Calculated properties

formula	space group	functional	remark	result
BaRh2GeAs	I4mm	r2SCAN	-	net magnetic moment 0.00 μB per formula unit
BaTe₆W₂Zn	P1, No. 1	r2SCAN	-	net moment 0.00 μB/formula unit
W2NiB2	Immm	r2SCAN	-	net moment 0.00 μB/formula unit
Co₄Ge₃SiV₂	Amm2, No. 38	HSE06	doubtful: the cell isn't fully relaxed; another spin order may be lower	magnetic moment 9.63 μB/formula unit
YFeSnH	P4/nmm	r2SCAN	the magnetic order is undecided	net moment 2.83 μB/formula unit
K₅Li₅Sb₂	P3m1, No. 156	r2SCAN	-	magnetic moment 0.00 μB per formula unit
NaGdTi2O6	Pmn21	r2SCAN+U	the magnetic order is undecided	total spin moment 7.0 μB per formula unit
bismuth(I) chloride (BiCl)	C2/m, No. 12	r2SCAN+D4	-	magnetic moment 0.00 μB per formula unit